formula; space group; system; theory; remark; result
LuFeZn4; F-43m, No. 216; -; PET-OMat-S (machine-learned potential); without LO-TO splitting; highest Γ-point phonon frequency 307 cm^-1
delta-GaSe; P63mc; sheet, 3 layers; MACE-MPA-0+D3(BJ) (machine-learned potential); -; energy of cleavage 0.34 J/m²
PbNiO3; R3c, No. 161; -; r2SCAN+U; -; "elastic shear modulus 69 GPa; Young's modulus of elasticity 180 GPa"
Ba2SrZr2HfO9; P-3m1; -; evGW@r2SCAN; -; computed band-gap energy 5.52 eV
Nb7O17; P-4m2, No. 115; -; r²SCAN; -; total magnetic moment per atom 0.00 μB per atom
LiCr2(PO4)3; Cc; -; r2SCAN+U; -; "E above hull 41 meV/atom; crystal density 3.15 g/cm3"
amorphous Mg0.9Ta0.1O0.7N0.3 on InGaAs2; -; -; r2SCAN with hybrid band edges; "a learned potential made the glass; this method failed its lab check"; "CBO (insulator minus the semiconductor) 1.885 eV; VBO (barrier for holes from the semiconductor into the insulator) 1.733 eV"
Rb3Pm2ErS6; C2/m; -; r2SCAN+rVV10; -; "electron density-of-states effective mass 1.3 m_0; effective density of states for electrons at T = 300 K 3.9e+19 per cm³; energy separation between the two lowest conduction bands 0.38 eV; mh* 0.90 m_0; hole DOS mass mdh 1.8 m_0; valence-band effective DOS at 300 K 5.9e+19 per cm³"